Compound & Symmetry & Functional & Remark & Threshold energy for direct absorption of 1 per micrometer [eV] & Calculated absorption onset energy minus bandgap [eV] & Threshold energy for direct absorption of 10 per micrometer [eV] & Direct absorption coefficient at 589 nm [per μm] & Photovoltaic efficiency limit of a 0.5 μm film from direct optical transitions [%] \\
\hline
K3SmTm2S6 & C2/m & r2SCAN+rVV10 shifted to the HSE06 gap & 4f levels left out & 3.91 & 0.69 & 4.02 & 0.00 & 0.1 \\
rhombohedral Ac$_3$CeK$_4$S$_8$ & R$\bar{3}$m, rhombohedral & r2SCAN+rVV10 shifted to the HSE06 gap & - & 5.35 & 2.05 & 5.49 & 0.00 & 0.4 \\
monoclinic FeO$_8$PbSe$_2$ & C2/m, monoclinic & r2SCAN+U shifted to the HSE06 gap & - & 3.27 & 0.39 & 4.83 & 0.00 & 2.1 \\
orthorhombic Cl$_2$S & P2$_1$2$_1$2$_1$, orthorhombic & r2SCAN+rVV10 shifted to the HSE06 gap & - & 3.34 & 0.08 & 3.47 & 0.00 & 2.0 \\
monoclinic AlBiGeO$_5$ & C2/c, monoclinic & r2SCAN shifted to the HSE06 gap & - & 4.14 & 0.45 & 4.62 & 0.00 & 0.1 \\
monoclinic C$_{11}$H$_{12}$NO$_5$P & P2$_1$, monoclinic & r2SCAN+rVV10 shifted to the HSE06 gap & - & 4.62 & 0.12 & 5.15 & 0.00 & 0.0 \\
C14H14O2S2 & C2/c & r2SCAN+rVV10 shifted to the HSE06 gap & - & 4.00 & 0.04 & 4.04 & 0.00 & 0.0 \\
trigonal Cd$_2$O$_7$Rb$_2$Si$_2$ & P$\bar{3}$1m, trigonal & r2SCAN shifted to the HSE06 gap & - & 5.22 & 0.97 & 6.02 & 0.00 & 0.0 \\
monoclinic Ca$_2$Cl$_8$PbSn & P2/m, monoclinic & r2SCAN shifted to the HSE06 gap + spin-orbit coupling & - & 3.88 & 0.33 & 4.49 & 0.00 & 0.2 \\
rhombohedral CeK$_4$Pr$_3$S$_8$ & R$\bar{3}$m, rhombohedral & r2SCAN+rVV10 shifted to the HSE06 gap & 4f levels left out & 5.16 & 2.30 & 5.28 & 0.00 & 2.4 \\
ThGeO4 & I41/a & r2SCAN shifted to the HSE06 gap & - & 6.14 & 0.06 & 6.62 & 0.00 & 0.0 \\
CsZnBe3F9 & P-6c2 & r2SCAN shifted to the HSE06 gap & - & 9.84 & 0.92 & 10.43 & 0.00 & 0.0 \\
KH2AsO4 & I-42d & r2SCAN shifted to the HSE06 gap & - & 6.65 & 0.29 & 7.21 & 0.00 & 0.0 \\
triclinic FeO$_7$P$_2$Zn & P$\bar{1}$, triclinic & r2SCAN+U shifted to the HSE06 gap & - & 4.56 & 0.65 & 6.58 & 0.00 & 0.0 \\
tetragonal CaCl$_6$Pb$_2$ & P4$_2$/mnm, tetragonal & r2SCAN+rVV10 shifted to the HSE06 gap & - & 4.93 & 0.28 & 5.09 & 0.00 & 0.0 \\
monoclinic BaF$_5$Fe & P2$_1$/c, monoclinic & r2SCAN+U shifted to the HSE06 gap & - & 5.20 & 0.08 & 6.14 & 0.00 & 0.0 \\